Computed values

cubic Sc12Co6Ga (Im-3) was studied in r2SCAN meta-GGA, where its shear modulus equals 40.8 GPa, its Young's modulus equals 104 GPa, its Poisson ratio equals 0.27, its density equals 4.49 g/cm³, its hydrostatic bulk modulus equals 76.0 GPa and its universal anisotropy index equals 0.00.

Within r2SCAN+rVV10, triclinic KTmZrSe4 (P-1) is found to have a shear modulus of 18 GPa and a Young's modulus of 45 GPa.

Within r2SCAN+rVV10, monoclinic Sr2Cu2ZrSe5 (C2/m) is found to have a shear modulus of 30 GPa and a Young's modulus of 76 GPa.

monoclinic Y2CuS4 (P21/c) was studied in r2SCAN meta-GGA, where its shear modulus equals 25.8 GPa, its Young's modulus equals 68.4 GPa, its Poisson ratio equals 0.33, its density equals 4.43 g/cm³, its hydrostatic bulk modulus equals 59.4 GPa and its universal anisotropy index equals 1.7.

triclinic Rb2MoAs2O9 (P-1) was studied in r2SCAN+rVV10, where its shear modulus equals 19 GPa and its Young's modulus equals 48 GPa.

tetragonal NiAl5 (I4/mcm) was studied in r2SCAN meta-GGA, where its shear modulus equals 59.5 GPa, its Young's modulus equals 150 GPa, its Poisson ratio equals 0.26, its density equals 3.46 g/cm³, its hydrostatic bulk modulus equals 104 GPa and its universal anisotropy index equals 0.22.

TiFeNi2 (P4/mmm) was studied in r2SCAN meta-GGA, where its shear modulus equals 96.5 GPa, its Young's modulus equals 247 GPa, its Poisson ratio equals 0.28, its density equals 7.80 g/cm³, its hydrostatic bulk modulus equals 186 GPa and its universal anisotropy index equals 1.1.

Within r2SCAN meta-GGA, hexagonal lithium nitride (P6/mmm) is found to have a shear modulus of 37 GPa and a Young's modulus of 90 GPa.